Crystal; Symmetry; System; expt.; Functional; Remark; Result
Al2AsS4; P4/nnc; -; -; DFT (r2SCAN); -; calculated density 2.72 g cm⁻³
Li2Pd; P6/mmm; -; -; DFT (r2SCAN); -; "calculated density 4.82 g cm⁻³; cohesive energy of the solid 2.76 eV/atom; DOS at the Fermi level 0.226 per eV per atom"
Mg-Ru-Sn compound MgRuSn₂; P4₂/mnm; -; -; DFT (r2SCAN); -; "calculated density 7.08 g cm⁻³; energy above the convex hull of competing phases -11 meV atom⁻¹; cohesive energy of the solid 3.85 eV/atom"
strontium yttrium selenide (Sr₂Y₂Se₅); Pnnm; -; -; DFT (r2SCAN); -; "calculated density 4.83 g cm⁻³; energy above the convex hull of competing phases 16 meV atom⁻¹; cohesive energy of the solid 5.00 eV/atom"
amorphous As6Ge5Se89; -; -; -; r2SCAN+rVV10; a learned potential made the glass; "mass density (ρ) 4.219 g cm⁻³; Young's modulus E 10.7 GPa; mean number of nearest neighbours 2.16; average bond length 2.374 angstrom; energy of formation ΔE_f 0.0293 eV/atom"
BiAsS₃; Pnma; -; -; r2SCAN+rVV10; -; calculated density 5.09 g cm⁻³
Lu-Pb compound LuPb₃; Pm3̄m; -; -; DFT (r2SCAN); elastically unstable; calculated density 11.8 g cm⁻³
lanthanum iron rhodium silicide (La₂FeRhSi₂); P4̄m2; -; -; DFT (r2SCAN); -; calculated density 6.48 g cm⁻³
Hf-Cu-Ga compound Hf₂Cu₂Ga₃; Cmmm; -; -; DFT (r2SCAN); -; "calculated density 10.40 g cm⁻³; energy above the convex hull of competing phases 91 meV atom⁻¹; cohesive energy of the solid 4.49 eV/atom; DOS at the Fermi level 0.40 per eV per atom"
stannite-type Cu₂ZnSiTe₄; -; -; density 5.77 g/cm³ (stannite, 300 K, X-ray); r2SCAN+rVV10; -; "calculated density 5.79 g cm⁻³; energy above the convex hull of competing phases 11 meV atom⁻¹; cohesive energy of the solid 3.29 eV/atom"
amorphous Si76Al17Mg7 oxide; -; -; -; a learned potential; -; "mass density (ρ) 2.286 g cm⁻³; atomic number density ρ_0 68.536 atoms/nm³; mean coordination of the cations 4.066"
Ta-Nb-Mo compound TaNbMo; Fmm2; -; -; r2SCAN+rVV10; -; "calculated density 12.04 g cm⁻³; energy above the convex hull of competing phases 68 meV atom⁻¹; cohesive energy of the solid 7.11 eV/atom; DOS at the Fermi level 0.85 per eV per atom"
KAg₂SbS₄; I4̄2m; -; -; r2SCAN+rVV10; -; "calculated density 4.26 g cm⁻³; energy above the convex hull of competing phases 8 meV atom⁻¹; cohesive energy of the solid 3.27 eV/atom"
strontium tantalum oxide (SrTa₂O₆); I4/mmm; -; -; DFT (r2SCAN); -; "calculated density 7.33 g cm⁻³; energy above the convex hull of competing phases 50 meV atom⁻¹; cohesive energy of the solid 7.11 eV/atom"
amorphous As50P9Sb9S32; -; -; -; r2SCAN+rVV10; a learned potential made the glass; mass density (ρ) 3.93 g cm⁻³
Mg6Pd8BiAs; P2/m; -; -; DFT (r2SCAN); -; "calculated density 8.142 g cm⁻³; average nearest-neighbor distance 2.683 angstrom; unit cell dimension a 7.869 angstrom; lattice parameter b 4.492 angstrom; unit-cell parameter c 7.872 angstrom; cell angle beta (conventional cell) 110.1 deg"
SrCa3Si2; P21/m; -; -; DFT (r2SCAN); -; "calculated density 2.53 g cm⁻³; energy above the convex hull of competing phases 4 meV atom⁻¹; cohesive energy of the solid 3.44 eV/atom"
strontium indium zirconium nitride (SrIn₂ZrN₄); P3₁21; -; -; DFT (r2SCAN); -; "calculated density 5.85 g cm⁻³; energy above the convex hull of competing phases 113 meV atom⁻¹; cohesive energy of the solid 4.65 eV/atom"
Ta₄SiC₅; R3m; -; -; r2SCAN+rVV10; -; "calculated density 10.58 g cm⁻³; average nearest-neighbor distance 1.986 angstrom; unit cell dimension a 3.133 angstrom; unit-cell parameter c 44.98 angstrom; mean first-shell distance at the Ta site 2.134 angstrom"
CdP₄O₁₁; P1̄; -; -; r2SCAN+rVV10; -; "calculated density 3.28 g cm⁻³; energy above the convex hull of competing phases 0 meV atom⁻¹; cohesive energy of the solid 5.12 eV/atom"
SrYMgTaO₆; P1̄; -; -; DFT (r2SCAN); -; "calculated density 6.49 g cm⁻³; energy above the convex hull of competing phases 31 meV atom⁻¹; cohesive energy of the solid 6.65 eV/atom"
strontium vanadium oxide (SrVO₃); P6₃/mmc; -; -; DFT (r2SCAN); -; "calculated density 5.28 g cm⁻³; energy above the convex hull of competing phases 20 meV atom⁻¹; cohesive energy of the solid 6.02 eV/atom; DOS at the Fermi level 0.15 per eV per atom"
cobalt ruthenium aluminum germanide (Co₃Ru₃Al₅Ge); Cmm2; superlattice with a 1 + 1 repeat; -; DFT-PBEsol; -; "calculated density 7.692 g cm⁻³; average nearest-neighbor distance 2.492 angstrom; unit cell dimension a 4.134 angstrom; lattice parameter b 12.40 angstrom; unit-cell parameter c 5.789 angstrom; mean bond length at the Co site for 8-fold coordination 2.501 angstrom"
Ti₀.₆₂Si₀.₂Zn₀.₁₈Ox glass; -; -; -; r2SCAN+rVV10; a learned potential made the glass; "mass density (ρ) 3.828 g cm⁻³; Young's modulus E 103.865 GPa; average cation coordination 5.042; average bond length 1.897 angstrom; energy of formation ΔE_f -2.989 eV/atom"
zirconium sulfide (ZrS); F4̄3m; -; -; DFT-PBEsol; -; "calculated density 4.455 g cm⁻³; average nearest-neighbor distance 2.462 angstrom; unit cell dimension a 5.686 angstrom; smallest separation between any zirconium atom and another atom 2.462 angstrom"
nickel aluminum germanide (NiAl₃Ge₃); P3̄m1; -; -; DFT (r2SCAN); -; "calculated density 4.45 g cm⁻³; energy above the convex hull of competing phases 101 meV atom⁻¹; cohesive energy of the solid 4.00 eV/atom; DOS at the Fermi level 0.26 per eV per atom"
Fe–W–P glass (78 at.% Fe, 5 at.% W and 17 at.% P); -; -; -; DFT (r2SCAN); a learned potential made the glass; "mass density (ρ) 8.046 g cm⁻³; mean number of nearest neighbours 12.443; average bond length 2.586 angstrom; energy of formation ΔE_f -0.032 eV/atom"
Fe–Y–B glass (62 at.% Fe, 25 at.% Y and 13 at.% B); -; -; -; DFT (r2SCAN); a learned potential made the glass; "mass density (ρ) 6.069 g cm⁻³; energy of formation ΔE_f 0.075 eV/atom"
amorphous Si54B46 oxide; -; -; -; r2SCAN+rVV10; a learned potential made the glass; "mass density (ρ) 2.048 g cm⁻³; Young's modulus E 40.694 GPa; average cation coordination 3.538; average bond length 1.522 angstrom; energy of formation ΔE_f -2.783 eV/atom"
Co₂Sb₂Se₅; Pmc2₁; treated as non-magnetic; -; r2SCAN+rVV10; -; "calculated density 6.65 g cm⁻³; cohesive energy of the solid 3.45 eV/atom; DOS at the Fermi level 0.268 per eV per atom"
CaMg2Ru; Cmcm; -; -; DFT (r2SCAN); -; "calculated density 3.568 g cm⁻³; average nearest-neighbor distance 2.782 angstrom; unit cell dimension a 4.254 angstrom; lattice parameter b 10.30 angstrom; unit-cell parameter c 8.060 angstrom; average of the 9 shortest interatomic distances from the Ru site 2.819 angstrom"
Ni–B glass (81 at.% Ni and 19 at.% B); -; -; -; DFT (r2SCAN); a learned potential made the glass; mass density (ρ) 8.48 g cm⁻³